First-principles data

Sr₄Nb₂O₉ (space group P6₃/m, #176), positive charge carriers (holes) | r2SCAN+SOC (remark: The holes are so heavy that they may hop rather than move in bands, which the calculation assumes) | Seebeck coefficient at 300 K (doping 1e+18 per cm³): 755 μV/K | Seebeck coefficient at 300 K (doping 1e+19 per cm³): 557 μV/K | Seebeck coefficient at 300 K (doping 1e+20 per cm³): 358 μV/K | Seebeck coefficient at 300 K (doping 1e+21 per cm³): 161 μV/K
La3Ga5SnO14 (space group P321), -3% biaxial strain in the (0001) plane, other dimensions held | DFT-PBEsol | mean electron effective mass: 0.41 m_e
CaGa₄O₇ (space group C2/c, #15), uniaxial strain ∥ [010]: +1.5%, transverse dimensions constant | GLLB-SC (remark: doubtful) | hole mass (harmonic mean over directions): 2.109 m_e
SrGe₄O₉ (space group P321, #150) | DFT-r2SCAN | field gradient Vzz (Sr): 8.18 ×10²¹ V/m² | field gradient's asymmetry (Sr): 0.69 | quadrupole coupling size (Sr): 60.3 MHz | highest NQR line (Sr): 9.66 MHz
KVP₂O₇ (space group P2₁/c, #14) | r2SCAN+U | elastic constant (C11): 82.0 GPa | elastic constant (C12): 32.4 GPa | elastic constant (C13): 25.0 GPa | elastic constant (C22): 120 GPa | elastic constant (C23): 25.8 GPa | elastic constant (C33): 153 GPa
WPt₉Zn₂ (space group P4/mmm, #123) | DFT-r2SCAN | unscreened plasma energy of free electrons: 3.51 eV | least unscreened plasma energy over polarisations: 2.60 eV | plasmonic quality −ε1/ε2 at 633 nm: 0.11 | sunlight absorbed by an opaque piece: 35 % | daylight through a 10 nm film: 12 % | width of hyperbolic range: 0.00 eV
InGa₃Al₄Sb₈ (space group R3m, #160) | DFT-PBEsol | lowest optical phonon at the zone centre (negative if imaginary): 22.61 cm⁻¹ | mean lattice thermal conductivity at 300 K: 13.22 W/(m K) | lattice thermal conductivity across the c axis at 300 K: 15.04 W/(m K) | mean lattice thermal conductivity at 300 K with a single isotope of each element: 13.38 W/(m K)
NiPt (space group P2/m, #10) | DFT-r2SCAN | shear modulus: 89 GPa | Young's modulus: 236 GPa